## BeAs2 (P21/c)
HSE06 with spin–orbit coupling results
undoped electrical conductivity over relaxation time along the best-conducting direction at 900 K: 0.0061 ×10¹⁸ per Ω m s
undoped σ/τ along the second-best conducting axis at 900 K: 0.0015 ×10¹⁸ per Ω m s
smallest eigenvalue of the σ/τ tensor at zero doping and 900 K: 0.00052 ×10¹⁸ per Ω m s

## tetragonal PtIr2Co (P4mm, No. 99)
DFT-r2SCAN results
absolute value of the spin moment μ_S at the Co site (SOC included): 2.05 μ_B
absolute value of the spin moment μ_S at the Ir site (SOC included): 0.24 μ_B
absolute value of the spin moment μ_S at the Pt site (SOC included): 0.30 μ_B

## monoclinic RuNa2O3(010) surface (C2/c, No. 15), Na3RuO4-terminated, with 2 O beneath
DFT-r2SCAN results
surface energy per unit area: 1.19 J/m2

## tetragonal Cd2GeSiP4(110) surface (I-4, No. 82), P-terminated, with CdGe beneath, from the bulk band edges
DFT-r2SCAN results
conduction band minimum below the vacuum level: 3.84 eV

## monoclinic TmNa2SbS4 (P2/m, No. 10)
DFT-r2SCAN results
DOS effective mass m_d* of the conduction band: 0.70 m_0
N_c at 300 K: 1.5e+19 cm⁻³
energy offset of the second conduction band from the first: 0.58 eV
hole effective mass: 0.65 m_0
hole DOS mass m_dh: 1.1 m_0
valence-band effective DOS at 300 K: 2.8e+19 cm⁻³

## monoclinic ZnNaRbO2 (C2/c, No. 15), lattice fixed to that of KNaZnO2
DFT-HSE06 results
lowest zone-center optical phonon frequency (negative if imaginary): 57.80 cm-1

## Mg3Ga2Al (Ibam), (010) surface, 14.2 Å film
r²SCAN+SOC results
remark: doubtful
WF: 3.50 eV

## rocksalt PbPo, electron carriers
r²SCAN with spin–orbit coupling results
remark: The undoped crystal's own electrons and holes change the coefficient by 10 μV/K or more up to 10²⁰ per cm³ at 300 K, up to 10²⁰ at 600 K and up to 10²⁰ at 900 K, and the second set's often at heavier doping and lower temperature too. Those values, of which some even have their sign reversed, hang on the overlap, and on giving electrons and holes the same relaxation time. r2SCAN can close a real gap. HSE06 gives these bands no gap
largest ratio of power factor to scattering time at 300 K: 20 ×10¹⁰ W/(m K² s)
largest ratio of power factor to scattering time at 600 K: 63 ×10¹⁰ W/(m K² s)
largest ratio of power factor to scattering time at 900 K: 110 ×10¹⁰ W/(m K² s)

## cubic AuCa2As (Fm-3m, No. 225)
DFT-r2SCAN results
position of the strongest infrared absorption band: 146 cm-1
I_IR of the strongest band: 2276 km/mol
sum of IR intensities: 2360 km/mol
frequency of the highest polar LO mode: 191 cm-1

## Zr3N4 (Pnma)
perturbation theory (r²SCAN) results
ion-clamped dielectric constant passed to AMSET: 9.6

## tetragonal Li5PS (P4/mmm, No. 123)
BEEF-vdW results
lowest zone-center optical phonon frequency (negative if imaginary): -245.1 cm-1

## La2MgH8 (Immm)
DFT-HSE06 results
calculated VBM–CBM gap: 2.15 eV

## RbZn(SO4)Cl (P21/c)
DFT-r2SCAN results
shear modulus μ: 11.5 GPa
E: 28.9 GPa
ν: 0.26
ρ: 3.21 g/cc
bulk modulus B: 18.6 GPa
universal anisotropy index A^U: 1.1

## trigonal TiCu2As2 (P-3m1, No. 164)
DFT-HSE06 results
calculated VBM–CBM gap: 0.00 eV

## tetragonal MnNdPO(101) surface (P4/nmm, No. 129), P-terminated, with MnO beneath, from the bulk band edges
DFT-r2SCAN results
remark: 4f levels left out
conduction band minimum below the vacuum level: 3.77 eV

## trigonal Al2LuLaO6 (P-3m1, No. 164)
DFT-HSE06 results
average volume per atom: 12.4 Å3/atom

## Tl2TeCl6 (Fm-3m)
r²SCAN+rVV10 results
average QTAIM charge of Tl: 0.81 e
average QTAIM charge of Te: 1.83 e
average QTAIM charge of Cl: -0.57 e

## orthorhombic ordered CsI0.75Br0.25 (Cmmm, No. 65)
r²SCAN+rVV10 shifted to the HSE06 gap results
direct optical absorption onset E_onset at 1 μm⁻¹: 5.02 eV
calculated E_onset − E_g: 0.05 eV
direct optical absorption onset E_onset at 10 μm⁻¹: 5.47 eV
α_dir(589 nm): 0.00 per μm
ideal solar conversion efficiency of a 0.5 micron thick PV cell without phonon-assisted absorption: 0.0 %

## monoclinic MgH2Se2O8 (P21/c, No. 14)
DFT-r2SCAN results
DOS effective mass m_d* of the conduction band: 0.62 m_0
N_c at 300 K: 1.2e+19 cm⁻³
energy offset of the second conduction band from the first: 1.14 eV
hole effective mass: 4.2 m_0
hole DOS mass m_dh: 4.6 m_0
valence-band effective DOS at 300 K: 2.5e+20 cm⁻³

## cubic Ga3RuY(110) surface (Pm-3m, No. 221), terminated by 2 Ga, with Y2Ru2 beneath and, on the other side, YRuGa5-terminated, with 2 Ga beneath
DFT-r2SCAN results
surface energy γ̄ (mean of top and bottom surfaces): 1.45 J/m2
mean surface stress (f_xx + f_yy)/2 (tension positive): 2.1 N/m

## CaYNi2Ga2 (P4mm)
DFT-r2SCAN results
bulk modulus B: 67 GPa

## triclinic RuRb2Br2F4 (P-1, No. 2)
DFT-r2SCAN results
magnitude of the Ru quadrupole coupling constant: 204 MHz
highest Ru NQR frequency: 60.5 MHz
EFG tensor eigenvalue V_zz for Br: 36.0 ×10²¹ V/m²
η of the EFG at Br: 0.20
magnitude of the Br quadrupole coupling constant: 269 MHz
highest Br NQR frequency: 135 MHz

## MnRh5Ir2 (I4/mmm)
DFT-r2SCAN results
average QTAIM atomic volume of Mn: 10.1 Å³
average QTAIM atomic volume of Rh: 14.3 Å³
average QTAIM atomic volume of Ir: 14.6 Å³

## monoclinic Nb8C3N2 (C2/m, No. 12)
DFT-r2SCAN results
average interband ε₂ between 800 and 2500 nm: 40

## trigonal NbGaLaLiN4 (P31, No. 144)
r²SCAN with independent particles and HSE06's gap results
Abbe number: 17.1
polarization-dependent absorption edge shift: 0.06 eV
independent-particle electronic dielectric constant: 6.14
theoretical maximum solar cell efficiency for a film 500 nm thick: 0.2 %
abs. coeff. (589 nm): 0.00 per μm

## monoclinic UNaSiO5 (C2/c, No. 15)
r²SCAN+U results
average QTAIM atomic volume of Na: 9.4 Å³
average QTAIM atomic volume of U: 15.4 Å³
average QTAIM atomic volume of Si: 2.9 Å³
average QTAIM atomic volume of O: 17.0 Å³

## rhombohedral Ga7Cs (R-3m, No. 166)
DFT-r2SCAN results
average QTAIM charge of Cs: 0.70 e
average QTAIM charge of Ga: -0.10 e

## hexagonal Sr(10-10) deposited on hexagonal GaN(10-10)
r²SCAN+rVV10 with HSE06 band edges results
remark: this method failed a lab check: a barrier's change between two metals on one substrate
Φ_Bn: 1.14 eV
Φ_Bp: 2.06 eV

## tetragonal RhGaMgO4 (P4122, No. 91)
DFT-r2SCAN results
formation energy: -1.96 eV/atom

## tetragonal RhNi2Ti (P4/mmm, No. 123)
DFT-r2SCAN results
bulk modulus B: 220 GPa

## Hf6RhSn2 (P-62m)
DFT-r2SCAN results
mean density of states in a window of roughly ±0.2 eV centred on E_F: 0.680 states/eV per atom

## monoclinic GeIrSe (P21, No. 4)
DFT-r2SCAN results
one-dimensional rms displacement of Ge atoms at 0 K: 0.036 Å
one-dimensional rms displacement of Ir atoms at 0 K: 0.026 Å
one-dimensional rms displacement of Se atoms at 0 K: 0.034 Å